First-principles data

Calculations on tetragonal Mn2PtAl (P4/mmm) with r2SCAN yield a unit cell volume (4 atoms) of 57.60 Å³ and a volume per atom of 14.40 Å³.
Calculations on monoclinic C4H10ONBr (P21/c) with r2SCAN+rVV10 yield a volume of the unit cell of 608.6 Å³, a number of atoms in the cell of 68 and a volume per atom of 8.950 Å³.
Calculations on tetragonal AgHf2Sb3 (P-4m2) with PET-OMat-S (machine-learned potential) yield a unit-cell volume of 138.0 Å³ and a number of atoms in the cell of 6.
Calculations on NaLaRuH6 (F-43m) with SCAN+rVV10 yield a unit cell volume (36 atoms) of 380.3 Å³ and a volume per atom of 10.56 Å³.